[HSE06] Be11CaSe12 (#167): total magnetic moment = 0.00 μB per formula unit
[r²SCAN] VNbO2 (#166): magnetic moment per formula unit = 0.37 μB
[r2SCAN+rVV10] Tl2MoO4 (thallium(I) molybdate) (#5): magnetic moment = 0.00 μB/formula unit
[HSE12] Eu4GeSTe4 (I4mm) (remark: another spin order may be lower): magnetic moment = 28.0 μB/formula unit
[r2SCAN+U] RuFeSr2O6 (#225): total magnetic moment = 0.00 μB/formula unit
[vdW-DF3-opt2] MnSiO3 (manganese(II) metasilicate) (#14) (remark: in its own antiferromagnetic order): net magnetic moment = 0.00 μB per formula unit
[r2SCAN+U] MnNiNd2O6 (#12) (remark: 4f moments left out): total magnetic moment = 5.0 μB per formula unit
[r²SCAN] Ga2MnAs3O12 (#5) (remark: another spin order may be lower): total spin moment = 4.01 μB per formula unit
[r²SCAN] Ga3ZnBa2 (#191): net magnetic moment = 0.00 μB per formula unit
[PBEsol] Ti2CdC (P63/mmc): net magnetic moment = 0.00 μB/formula unit
[PW91] Mn3MgLi2O8 (#166) (remark: other calculations of this phase find no net moment): total magnetic moment = 9.00 μB/formula unit
[r2SCAN+rVV10] Fe2CuNaO4 (#4): net magnetic moment = 0.00 μB per formula unit
[r²SCAN] InMn3Na2O8 (#166) (remark: another spin order may be lower): net magnetic moment = 10.00 μB/formula unit
[r2SCAN+rVV10] Ca10As4O3 (I4/mmm): total magnetic moment = 0.00 μB/formula unit
[PBEsol] W3Pt6CoCu2 (Cmmm) (remark: another spin order may be lower): magnetic moment = 2.36 μB per formula unit
[HSE06] Mn2CdTe3 (#156): total spin moment per formula unit = 0.00 μB
[PBEsol] Co2WTiSi4 (#10): magnetic moment per formula unit = 0.04 μB
[r²SCAN] PdNa2Te2 (#36): total magnetic moment = 0.00 μB/formula unit
[r2SCAN+U] VNbEuSrO6 (#1): total spin moment = 0.00 μB/formula unit
[r²SCAN] CuPd6Sc (#225): magnetic moment = 0.00 μB per formula unit
[PBE] Al2Cu3Co3 (#166) (remark: another spin order may be lower): magnetic moment per formula unit = 4.00 μB
[r²SCAN] CrF2 (P21/c) (remark: other calculations of this phase find no net moment): magnetic moment = 4.00 μB/formula unit
[r²SCAN] Cu2Li4SbAs (#115): net moment per formula unit = 0.00 μB
[r²SCAN] SnIn2Ni2 (#164): total spin moment = 0.00 μB per formula unit